Calculated properties

Q: What does r2SCAN meta-GGA give for orthorhombic Cs3SrAlSn3 (space group Cmc2_1, no. 36)?
A: The unit cell volume (32 atoms) is 1474 Å³.